DFT results

With PBE+D3(BJ), we obtain for 3R-MoS2 (R3m, no. 160) a unit cell volume (hexagonal axes) of 154.9 Å³, a number of atoms in the cell of 9 and a volume per atom of 17.21 Å³. With GGA-PBEsol, we obtain for InGa5BN7 (R3m) a cell volume V (hexagonal axes, 42 atoms) of 468.0 Å³.